r2SCAN+U gives Sr₅Cr₃F₁₉ (P1, no. 1) a CBM effective mass of 2.70 m₀.